Calculated properties

r2SCAN predicts that BaLaAlSiO6 (F-43m) has a volume of 11 Å³/atom.